Task: estimate the r2SCAN meta-GGA result for monoclinic ThCoH4 [#11].
Answer: cell volume V (Z = 2) 112.0 Å³ and volume per atom 9.330 Å³

Q: What does PET-MAD-S 1.6 (machine-learned potential) give for cubic potassium cadmium fluoride [#221]?
A: The cell volume (Z = 1) is 83.79 Å³ and the volume per atom is 16.76 Å³.

Q: What does r2SCAN meta-GGA give for tetragonal Ti2VRu3 [#123]?
A: The cell volume is 84.42 Å³ and the number of atoms in the cell is 6.

Q: What does PET-OMat-S (machine-learned potential) give for tetragonal CoPt5Cu4 [#123]?
A: The unit-cell volume is 137.6 Å³, the number of atoms in the cell is 10 and the volume per atom is 13.76 Å³.

Q: What does r2SCAN meta-GGA give for hexagonal Co3InPbSn [#191]?
A: The conventional cell volume is 214.3 Å³, the number of formula units Z is 2 and the volume per atom is 17.86 Å³.

Q: What does r2SCANh give for antifluorite Li2S [Fm-3m]?
A: The unit cell volume (Z = 4) is 183.6 Å³.

Task: estimate the PET-OMat-S (machine-learned potential) result for hcp Co [P63/mmc].
Answer: unit cell volume (2 atoms) 21.58 Å³

Task: estimate the r2SCAN meta-GGA result for Li3Zn2OsO6 [C2/m].
Answer: volume of the unit cell (Z = 2) 225.8 Å³